hexagonal FeMoN₂ (P6₃/mmc) by r²SCAN → net magnetic moment per formula unit 0.00 μB